First-principles data

formula, symmetry, functional, result
Ba3Ag4Ga2, C2/m, r2SCAN, Js 0.047 T; DOS spin polarization at EF 1 %
Mn1 O8 Rh2 Te1, "P2/m, monoclinic", r2SCAN+U, Js 0.27 T; DOS spin polarization at EF 97 %
Bi2CuIrO8, Cmmm, r2SCAN, Js 0.17 T; DOS spin polarization at EF -69 %
Ir1 Nb3 O12 Rb2, "R-3m, rhombohedral", r2SCAN, Js 0.083 T; DOS spin polarization at EF 100 %
Rb2CePuS4, P2/m, r2SCAN+rVV10, Js 0.20 T
Ge1 Ru5 V4, "P4/mmm, tetragonal", r2SCAN, Js 0.29 T; DOS spin polarization at EF 71 %
Ge2 Ni1 Zr1, "P4/nmm, tetragonal", r2SCAN, Js 0.11 T; DOS spin polarization at EF 13 %
Cs3Ce3YS8, R-3m, r2SCAN+rVV10, Js 0.048 T; DOS spin polarization at EF 100 %
Ca2 I1 Ni1 O6, "P21/c, monoclinic", r2SCAN+U, Js 0.11 T; DOS spin polarization at EF -45 %
Sr3CoMn2O9, C2/m, r2SCAN+U, Js 0.75 T; DOS spin polarization at EF -100 %
Br6 Li2 Nb1, "R-3, rhombohedral", r2SCAN+rVV10, Js 0.050 T
FeCoSi2, P21, r2SCAN, Js 0.28 T; DOS spin polarization at EF -43 %